Calculated properties

r²SCAN+rVV10 predicts that Mg2BaSb2 [P-3m1] (T/K = 600) has a cubic forces at classical thermal displacements percent of harmonic of 28, a four phonon percent of heat carrying phonons scattering of 20 and a tunnelling percent of conductivity of 2. HSE06 gives S on C's site in C [Fd-3m] (remark: shallow levels aren't counted) a highest stable charge of 2 e and a lowest stable charge of -1 e. PBEsol predicts that ZrSc4Se [C2/c] has a volume of 23.1 Å³ per atom. r²SCAN shifted to the HSE06 gap gives cesium metatitanate (Cs2TiO3) [Cmcm] a refractive index at 589 nm (along a) of 1.82, a refractive index at 589 nm (along b) of 1.77 and a refractive index at 589 nm (along c) of 1.73. HSE06 with spin–orbit coupling gives a Si/Si0.53125Ge0.46875 heterostructure on Si(001) an electron barrier from the first layer into the second of 0.165 eV, a hole barrier from the first layer into the second of -0.493 eV, a calculated first layer's gap of 1.12 eV and a calculated second layer's gap of 0.795 eV. r2SCAN gives Sc2SnSb [Cmcm] a shear modulus of 37 GPa and a Young's modulus of 94 GPa. r²SCAN+rVV10 gives HfInYTe5 [P2_1/m] a density of 6.23 g/cm³, an energy above competing phases of 139 meV/atom and a cohesive energy of 4.16 eV/atom. r2SCAN gives AlAu6Cu [P4/mmm] a density of states within about 0.4 eV of the Fermi level of 0.312 states/eV per atom.